DFT results

Task: estimate the r2SCAN result for PdAgBaF₆ (space group P1).
Answer: magnetic moment per formula unit 0.00 μB

Q: What does HSE06+D3 give for Zn₂GeTe₄ (space group I4̄2m)?
A: The magnetic moment per formula unit is 0.00 μB.

Task: estimate the r²SCAN+rVV10 result for TiMo2Te4 (space group P-1) (remark: the magnetic order is undecided).
Answer: magnetic moment per formula unit 0.00 μB

Task: estimate the rev-vdW-DF2 result for Ca3TlN (space group Pm-3m).
Answer: magnetic moment per formula unit 0.00 μB